Simulation summary

[DFT (r2SCAN)] Al₇Ca₃Cu₂ (space group R3̄m): energy above hull = 4 meV/atom, cohesive energy = 3.62 eV/atom, states at Fermi level = 0.36 per eV per atom, unenhanced Sommerfeld coefficient = 10.3 mJ/(mol K²), density = 3.17 g/cm³
[DFT (PBEsol)] Ba2GaVO6 (space group Fm-3m): lowest optical phonon at the zone centre (negative if imaginary) = 134.8 cm⁻¹, mean electronic relative permittivity = 6.492, mean linear thermal expansion coefficient at 300 K = 14.50 10⁻⁶/K, mean Grüneisen parameter at 300 K = 2.622, heat capacity at constant pressure at 300 K = 211.9 J/(mol K), entropy at 298.15 K = 219.7 J/(mol K)
[DFT (r2SCAN)] B₂Hf₂Nb (space group P4/mbm): energy above hull = 97 meV/atom, cohesive energy = 6.88 eV/atom, states at Fermi level = 0.73 per eV per atom, unenhanced Sommerfeld coefficient = 8.60 mJ/(mol K²), density = 11.27 g/cm³, formation energy with spin-orbit coupling = -0.570 eV/atom
[r2SCAN+rVV10] amorphous Ge38Te62 (remark: a learned potential made the glass): vibrational entropy at 300 K = 5.62 k_B per atom, zero-point energy = 20.4 meV/atom